First-principles data

| compound | symmetry | system | theory | remark | result |
|---|---|---|---|---|---|
| Mg4Te3Se | P-4m2 | - | r²SCAN+rVV10 | - | magnetic moment 0.00 μ_B/atom |
| scandium indium nitride (Sc4In3N7) | Immm | - | r²SCAN | - | cell length a 3.243 Å; cell parameter along the b axis 4.574 Å; unit-cell parameter c 22.49 Å; theoretical density 6.194 g/cm3; average nearest-neighbor distance 2.246 Å |
| zirconium rhodium germanide (Zr4RhGe) | I422 | - | r²SCAN | - | width of the hyperbolic region 0.00 eV; average interband ε₂ between 800 and 2500 nm 54 |
| C_Ge or C_Si at the Ge/Si(110) interface | - | 1.59×10¹⁴/cm² | r²SCAN | - | interfacial segregation energy (Si bulk reference) -0.07 eV; interfacial segregation energy (Ge bulk reference) -0.29 eV; transfer energy from bulk Si to bulk Ge 0.22 eV; band offset shift (Ge − Si) -0.01 eV |
| θ-Al2O3 | C2/m | F on O's site | HSE | - | (-/+) defect level above the top of the valence band 6.08 eV; (-/+) defect level below the bottom of the conduction band 0.48 eV |
| C13H21BrMgO | P-1 | - | r²SCAN+rVV10 | - | conduction-band density-of-states effective mass 5.5 m₀; effective density of states for electrons at T = 300 K 3.2e+20 per cm³; energy separation to the next conduction band 0.01 eV; hole mass 11 m₀; density of states effective mass of holes 12 m₀; 300 K effective density of valence-band states N_V 1e+21 per cm³ |
| Ag3PTe4 | Pmn21 | - | r²SCAN+rVV10 | - | principal EFG component V_zz at the P site 0.31 ×10²¹ V/m²; EFG asymmetry parameter η at the P site 0.68 |
| Hf3ZnN | Cmcm | - | r²SCAN | - | reflectivity at 450 nm 44 %; reflectivity at 550 nm 49 %; reflectivity at 633 nm 49 %; reflectivity at 650 nm 49 % |
| W5Mn3 intermetallic | I4/mmm | - | HSE | doubtful | atomic volume 15.2 Å³ per atom |
| magnesium hafnium oxide (Mg2HfO4) | C2/m | - | r²SCAN | - | coefficient of thermal expansion (CTE) in the a direction at 300 K 15.1 ×10⁻⁶ K⁻¹; linear thermal expansion coefficient α_b at 300 K 4.2 ×10⁻⁶ K⁻¹; linear thermal expansion coefficient along the c axis at 300 K 3.6 ×10⁻⁶ K⁻¹ |
| TiWSeTe3 | P3m1 | - | rVV10 | - | atomic volume 26.0 Å³ per atom |
| CaSO4·2H2O gypsum | - | - | r²SCAN+rVV10 and r²SCAN | - | frequency of the strongest IR mode 3628 cm-1; intensity of the strongest IR band 2466 km/mol; infrared intensity sum 9419 km/mol; highest polar LO phonon frequency 3688 cm-1 |
| Ca4LaAg5 intermetallic | P4/mmm | - | r²SCAN | - | Ca 3d contribution to N(E_F) in states per eV per Ca atom 0.77; La 5d contribution to N(E_F) in states per eV per La atom 1.59; La 4f contribution to N(E_F) in states per eV per La atom 0.15; Ag 4d contribution to N(E_F) in states per eV per Ag atom 0.044 |
| sodium barium phosphide (NaBaP) | P-62m | - | HSE06 with spin–orbit coupling | - | equilibrium electron-hole pair density of the undoped crystal at 900 K 3.2e+15 per cm³ |
| bismuth indium oxide (Bi2InO6) | P42/mnm | - | r²SCAN | - | atomic volume 14.0 Å³ per atom |
| Sr6HoSc(BO3)6 | R-3 | - | r²SCAN | - | B c-axis RMS displacement at 298 K 0.076 Å; 298 K rms displacement ⟨u_⊥c²⟩^(1/2) of boron atoms 0.079 Å; O c-axis RMS displacement at 298 K 0.089 Å; 298 K rms displacement ⟨u_⊥c²⟩^(1/2) of oxygen atoms 0.099 Å |
| Ag3NbSe2S2 | Cmm2 | selenium-site nitrogen | r²SCAN+rVV10 with HSE06 band edges | further charges may be stable | number of unpaired electrons (q = 0) 1; number of unpaired electrons (q = -1) 0.00 |
| tetragonal CsAuI3 perovskite | I4/mmm | - | r²SCAN+rVV10 | - | high-frequency edge of the phonon DOS 193 cm-1; frequency of the highest longitudinal optical (LO) mode at the Γ point 193 cm-1; first moment of the normalized phonon density of states 68 cm-1; θ_D (from mean phonon frequency) 131 K; largest phonon DOS gap 19 cm-1; zero-point vibrational energy (ZPVE) 12.7 meV atom⁻¹ |
| YScFe4 intermetallic | F-43m | - | r²SCAN | - | Y 4d electron count per atom (filled states) 2.5; DOS-weighted average of E − E_F over occupied Y 4d states -1.78 eV; Sc 3d electron count per atom (filled states) 1.9; DOS-weighted average of E − E_F over occupied Sc 3d states -1.28 eV; Fe 3d electron count per atom (filled states) 6.8; DOS-weighted average of E − E_F over occupied Fe 3d states -1.96 eV |
| double perovskite La2ZnPtO6 | - | at a temperature of 300 K | r²SCAN | - | κ_L 4.1 W m⁻¹ K⁻¹; isotopically pure lattice thermal conductivity 4.1 W m⁻¹ K⁻¹; polycrystalline lattice thermal conductivity (100 nm grain size) 2.9 W m⁻¹ K⁻¹; lattice component of thermal diffusivity 1.5 mm²/s; isochoric heat capacity Cv 2.68 MJ/(m³ K); anharmonic phonon linewidth as a percentage of phonon frequency (weighted by heat capacity) 3.0 |
| Zn3Cd3B2P2O14 | P1 | - | r²SCAN | doubtful | m_h* (harmonic average over directions) 3.113 m₀ |
| 6-MnP4 | P-1 | (001) surface, ending in P over P and Mn | r²SCAN | - | outward relaxation of surface P atoms relative to the slab center -0.04 Å |
| CH4N2S | Pmc21 | - | r²SCAN+rVV10 | - | C 2p electron count per atom (filled states) 1.9; carbon 2p band centre (filled states only, valence band top at zero) -6.28 eV; H 1s electron count per atom (filled states) 0.5; hydrogen 1s band centre (filled states only, valence band top at zero) -8.30 eV; N 2p electron count per atom (filled states) 4.0; nitrogen 2p band centre (filled states only, valence band top at zero) -6.07 eV |
| Al3BN2P2 | P-4m2 | at 4 GPa | r²SCAN | without LO-TO splitting | highest-frequency Γ mode without LO–TO splitting 747 cm-1 |
| C18H20Cl6N2O2Pt | P-1 | - | HSE | - | calculated E_g^dir 3.38 eV; calculated E_gap with SO coupling 3.38 eV; calculated E_g^dir (with SOC) 3.42 eV |
| manganese iridium oxide (MnIrO3) | R-3 | - | mBEEF | not the ground state; doubtful: it includes the strain energy of another functional's geometry | ΔH_f -1.19 eV per atom |
| Al4CON2 | I-42m | - | r²SCAN shifted to the HSE06 gap | - | absorption threshold for vertical transitions at α = 1 μm⁻¹ 4.22 eV; calculated blueshift of the absorption onset from the bandgap 1.20 eV; absorption threshold for vertical transitions at α = 10 μm⁻¹ 4.68 eV; α_dir(589 nm) 0.00 per μm; theoretical maximum power conversion efficiency of a 0.5 μm thick solar cell from direct absorption 0.0 % |
| Lu3Ga5O12 | Ia-3d | N on O's site | r²SCAN with HSE06 band edges | - | (-/0) defect level above the top of the valence band 2.42 eV; (-/0) defect level below the bottom of the conduction band 2.78 eV |
| Y0.125Bi0.875VO4 | I41/amd | randomly mixed alloy | r²SCAN | - | average first-neighbour Y–O interatomic distance 2.39 Å; average first-neighbour Bi–O interatomic distance 2.45 Å |
| bismuth gallium sulfide (BiGa2S4) | P4/nnc | - | r²SCAN | - | in-plane electron effective mass m*_ab 3.6 m₀; electron effective mass along [001] 2.3 m₀ |
| Ti13Ir8Al9 intermetallic | R3m | - | r²SCAN | - | ΔH_f -0.92 eV per atom |
| La(111) bonded to LaInO3(100) (orthorhombic perovskite structure) | - | - | r²SCAN+rVV10 | the interface didn't stay intact; this method failed its lab check | interface separation energy 3.32 J/m²; adhesion energy W_ad (capped at twice the metal's surface energy) 1.70 J/m²; Young's contact angle 0 deg |